First-principles data

Calculations on MoMn2N3 [No. 8] with r²SCAN yield a largest local moment of 3.59 μB, a saturation magnetization of 0.00 T and an energy advantage of parallel spin alignment over the best alternative arrangement of -275 meV per magnetic atom.

Calculations on C11b Al2Fe with r²SCAN yield a largest local moment of 0.91 μB, a saturation magnetization of 0.00 T, a magnitude of the spin polarisation of the Fermi-level density of states of 0.00 % and an energy advantage of parallel spin alignment over the best alternative arrangement of -18 meV per magnetic atom.

With r2SCAN+rVV10, we obtain for AlCuNi6 [No. 123] a largest local moment of 0.62 μB, a saturation magnetization of 0.39 T, a magnitude of the spin polarisation of the Fermi-level density of states of 49 % and an energy advantage of parallel spin alignment over the best alternative arrangement of 43 meV per magnetic atom.

With r²SCAN, we obtain for MnMoO(PO4) [C2/c] a largest local moment of 4.07 μB, a saturation magnetization of 0.24 T and an energy advantage of parallel spin alignment over the best alternative arrangement of -237 meV per magnetic atom.